Calculated properties

DFT (r2SCAN) predicts that MgCu4Sn-type NdMgNi4 (remark: 4f moments left out) has a normalized volume derivative of the magnetic moment, (V/M)(dM/dV) of 2.98 and a bulk modulus of 125 GPa.
DFT (r2SCAN) predicts that NiGa2S4 in C2 has a normalized volume derivative of the magnetic moment, (V/M)(dM/dV) of 0.17 and a bulk modulus of 51.3 GPa.